When LaI (lanthanum monoiodide) (space group R-3m, #166) is calculated with r2SCAN+rVV10, the cell volume (hexagonal axes, 6 atoms) is 199.0 Å³.